Calculated properties

Formula & Symmetry & Functional & Estimated lowest 4f→5d absorption energy of Ce³⁺ [eV] \\
\hline
cesium barium magnesium hydride Cs2BaMgH6 & Fm-3m & r2SCAN+U ΔSCF, scaled to measurement & 2.37 \\